Simulation summary

LiBiSn2O6 in P4/mmm
functional: PBE
volume of the unit cell: 134.5 Å³
number of atoms in the cell: 10
volume per atom: 13.45 Å³

GdY₅ intermetallic in Amm2, no. 38
functional: SevenNet-l3i5 (machine-learned potential)
volume of the unit cell (Z = 2): 395.2 Å³
volume per atom: 32.94 Å³

MoWS₄ (molybdenum tungsten sulfide) in P-6m2, no. 187
functional: rev-vdW-DF2
volume of the unit cell: 107.5 Å³
number of formula units Z: 1

VGe₂W₃ in P4/mmm, no. 123
functional: r2SCAN
volume of the unit cell: 89.66 Å³
number of atoms in the cell: 6
volume per atom: 14.94 Å³

GaAl5N6 in R3
functional: PBE
volume of the unit cell (hexagonal axes): 389.4 Å³
number of atoms in the cell: 36

MnIrSi₃ (manganese iridium silicide) in Pbcn, no. 60
functional: PBEsol
volume of the unit cell: 519.6 Å³
number of formula units Z: 8

InBiTeSe₂ in R3m, no. 160
functional: r2SCAN
volume of the unit cell (hexagonal axes, 15 atoms): 453.8 Å³

Hf₂TaNi intermetallic in P4/mmm, no. 123
functional: PBEsol
volume of the unit cell: 69.95 Å³
number of formula units Z: 1

antiperovskite InSc₃N in Pm-3m, no. 221
functional: r²SCAN+SOC
volume of the unit cell (5 atoms): 88.35 Å³

Sb2SiTe4 in R-3m
functional: HSE06+D3
volume of the unit cell (hexagonal axes): 590.7 Å³
number of atoms in the cell: 21

AlGe₃N₅ in Cmc2₁, no. 36
functional: r2SCAN
volume of the unit cell: 432.0 Å³
number of formula units Z: 4

TiWP₂ (titanium tungsten phosphide) in P-3m1, no. 164
functional: r2SCAN
volume of the unit cell (4 atoms): 58.92 Å³
volume per atom: 14.73 Å³

NiB (nickel boride) in Cmcm, no. 63
functional: LDA
volume of the unit cell: 61.29 Å³
number of atoms in the cell: 8

SrPbZr₂O₆ (strontium lead zirconium oxide) in P4/mmm, no. 123
functional: SCAN
volume of the unit cell: 142.5 Å³
number of atoms in the cell: 10

Sr₃Ga₂Se₆ (strontium gallium selenide) in I4/mmm, no. 139
functional: r2SCAN
volume of the unit cell (22 atoms): 608.4 Å³

clathrate-I Au₃Ba₄Ge₂₀
functional: r²SCAN+D4
volume of the unit cell: 1260 Å³
number of atoms in the cell: 54

MgSiO3 in Pm-3m
functional: HSE06
volume of the unit cell: 42.48 Å³
number of formula units Z: 1

In3PAsSb in Cm
functional: PBE
volume of the unit cell (Z = 2): 367.5 Å³

RbTaS₂ (rubidium tantalum sulfide) in P6₃/mmc, no. 194
functional: r²SCAN+rVV10
volume of the unit cell (8 atoms): 164.6 Å³

TbCoGe in Pnma
functional: PBE
volume of the unit cell (Z = 4): 211.6 Å³

Cu₃PSe₄ in I-42m, no. 121
functional: HSE06+D3
volume of the unit cell: 316.0 Å³
number of atoms in the cell: 16

FeAgGa intermetallic in P4/nmm, no. 129
functional: r2SCAN
volume of the unit cell (Z = 2): 87.00 Å³

Th3RhIr2Sn3 in P-6m2
functional: r2SCAN
volume of the unit cell (Z = 1): 210.8 Å³

CuInTe₂ (copper indium telluride) in I-42d, no. 122
functional: PBEsol
volume of the unit cell (16 atoms): 473.7 Å³
volume per atom: 29.61 Å³

Zn₂SeTe in P-4m2, no. 115
functional: PET-OMat-S (machine-learned potential)
volume of the unit cell: 106.2 Å³
number of formula units Z: 1

Pt₃Ni₃P₂ (platinum nickel phosphide) in P-4m2, no. 115
functional: PET-OMat-S (machine-learned potential)
volume of the unit cell: 105.5 Å³
number of atoms in the cell: 8
volume per atom: 13.19 Å³

Sc₂InO (scandium indium oxide) in R-3m, no. 166
functional: PBEsol
volume of the unit cell (hexagonal axes, 12 atoms): 196.6 Å³

Ba₄Tl₃InSb₄ (barium thallium indium antimonide) in Cm, no. 8
functional: PBEsol
volume of the unit cell: 886.6 Å³
number of formula units Z: 2

Rh3Pt2Ni in C2/m
functional: r2SCAN
volume of the unit cell: 167.0 Å³
number of formula units Z: 2
volume per atom: 13.91 Å³

rock-salt NpSe
functional: PBEsol
volume of the unit cell: 182.2 Å³
number of formula units Z: 4
volume per atom: 22.78 Å³

Hg₄Mg₃S₅Se₂ in R3m, no. 160
functional: r2SCAN
volume of the unit cell (hexagonal axes): 1075 Å³
number of formula units Z: 3

LiZn₂ScS₄ (lithium zinc scandium sulfide) in P-3m1, no. 164
functional: r²SCANh
volume of the unit cell: 151.8 Å³
number of atoms in the cell: 8